First-principles data

When tetragonal GaNaTe2 (space group I4/mcm, no. 140) is calculated with MACE-MPA-0 (machine-learned potential), the volume of the conventional unit cell (Z = 4) is 475.8 Å³.

We ran GGA-PBEsol on CaZnO2 (space group C2/m) and found that its volume of the unit cell (24 atoms) is 281.7 Å³ and its volume per atom is 11.74 Å³.

We ran GGA-PBEsol on tetragonal RuCePO (space group P4/nmm, no. 129) and found that its unit-cell volume is 124.0 Å³ and its number of formula units Z is 2.

We ran PBE+D3(BJ) on rhombohedral PbSiP2 (space group R3m, no. 160) and found that its cell volume V (hexagonal axes) is 305.5 Å³ and its number of atoms in the cell is 12.

We ran HISS on monoclinic Rh2Cr (space group C2/m, no. 12) (remark: doubtful) and found that its volume of the unit cell (6 atoms) is 85.89 Å³ and its volume per atom is 14.32 Å³.

When orthorhombic PtF4 (space group Fdd2, no. 43) is calculated with GGA-PBEsol, the cell volume is 513.9 Å³ and the number of atoms in the cell is 40.

We ran r²SCAN on tetragonal InMn31N32 (space group I4/mmm, no. 139) and found that its unit cell volume (128 atoms) is 1196 Å³.

We ran PET-OMAD-S+D3(BJ) (machine-learned potential) on trigonal Hg6S2Se3Te (space group P3m1, no. 156) and found that its unit-cell volume (Z = 1) is 330.5 Å³.

When tetragonal ZnCoCs6Cl10 (space group I-42m, no. 121) is calculated with PET-OMat-S (machine-learned potential), the cell volume V is 1318 Å³ and the number of atoms in the cell is 36.

When triclinic NbLi4KO5 (space group P-1, no. 2) is calculated with LDA, the cell volume V is 225.5 Å³ and the number of formula units Z is 2.

When tetragonal V2CuLaO7Cl (space group P4/mmm, no. 123) is calculated with SevenNet-l3i5 (machine-learned potential), the cell volume (Z = 1) is 160.3 Å³.

We ran r2SCAN+U on triclinic CoYB2O6 (space group P-1, no. 2) and found that its unit-cell volume is 188.0 Å³ and its number of atoms in the cell is 20.

We ran rVV10 on monoclinic PtZrAs2Br2 (space group Pm, no. 6) and found that its cell volume (Z = 1) is 143.8 Å³.

When monoclinic Hg4SSe2Te (space group P2/m, no. 10) is calculated with HISS, the unit-cell volume is 190.0 Å³ and the number of formula units Z is 1.

When hexagonal TlMg2 (space group P-62m, no. 189) is calculated with r²SCAN, the volume of the unit cell is 205.8 Å³, the number of formula units Z is 3 and the volume per atom is 22.87 Å³.

We ran r²SCAN on Ti5Si3 (space group I4/mcm) and found that its cell volume V (32 atoms) is 491.8 Å³ and its volume per atom is 15.37 Å³.

When Sc2SeS (space group P4/mmm) is calculated with PET-OMAD-S (machine-learned potential), the volume of the conventional unit cell is 73.39 Å³, the number of formula units Z is 1 and the volume per atom is 18.35 Å³.

We ran GGA-PBEsol on orthorhombic CdAg2GeSe3Te (space group Amm2, no. 38) and found that its volume of the unit cell is 868.5 Å³ and its number of formula units Z is 4.

We ran r²SCAN on NiPd2Tl (space group P4/mmm) and found that its unit cell volume (4 atoms) is 62.60 Å³ and its volume per atom is 15.65 Å³.

When orthorhombic Mo2Mg3O9 (space group Pnma, no. 62) is calculated with r²SCAN, the volume of the conventional unit cell is 790.2 Å³ and the number of atoms in the cell is 56.

When orthorhombic Hg2SiO4 (space group Fddd, no. 70) is calculated with PBE+D3(BJ), the cell volume is 820.4 Å³ and the number of atoms in the cell is 56.

When trigonal BiBa9As2O3 (space group P-3m1, no. 164) is calculated with MACE-MPA-0 (machine-learned potential), the unit cell volume is 490.5 Å³ and the number of formula units Z is 1.

We ran r²SCAN on HT-TiPtGe (space group Pnma) and found that its volume of the conventional unit cell is 186.8 Å³ and its number of formula units Z is 4.

When orthorhombic IrTi2Si2 (space group Immm, no. 71) is calculated with GGA-PBEsol, the volume of the conventional unit cell (Z = 2) is 145.4 Å³.